| formula | functional | valence band offset of the film with respect to the substrate [eV] | conduction band offset of the film with respect to the substrate [eV] |
|---|---|---|---|
| R-3m Ba2PCl(10-14) on Pnma Ca3AsN(100) | r²SCAN+rVV10 with HSE06 band edges | -0.925 | -0.741 |
| PbS (111)/BaMg₂Sb₂ (0001) | r²SCAN+rVV10 with HSE06 band edges | -0.0513 | -0.774 |
| LiAlGe (110)/InAs (110) | r²SCAN+rVV10 with HSE06 band edges | 0.709 | 0.743 |
| AgTaF₆ (001)/CaO (100) | r²SCAN+rVV10 with HSE06 band edges | -2.21 | -2.32 |
| AgScO₂ (011̄2)/Ge (100) | r²SCAN+rVV10 with HSE06 band edges | -2.36 | 0.49 |
| cubic HfO₂ (111)/InSb (111)A | r²SCAN+rVV10 with HSE06 band edges | -4.16 | 1.18 |
| KCl (100)/SnO (001) | r²SCAN+rVV10 with HSE06 band edges | -2.96 | 3.39 |
| Fm-3m AgCl(100) on F-43m BeTe(100), fit 2 | r²SCAN+rVV10 with HSE06 band edges | -2.42 | -2.45 |
| YPO₄ (100)/cubic HfO₂ (111) | r²SCAN+rVV10 with HSE06 band edges | -0.55 | 1.89 |
| BP (110)/YNiBi (110) | r²SCAN+rVV10 with HSE06 band edges | -0.72 | 1.01 |
| FeP₂ (101)/cubic ZnS (110) | r²SCAN+rVV10 with HSE06 band edges | 1.02 | -0.774 |
| TaVO₅ (100)/AlInP₂ (100) [zincblende (110)] | r²SCAN+rVV10 with HSE06 band edges | -2.95 | -1.64 |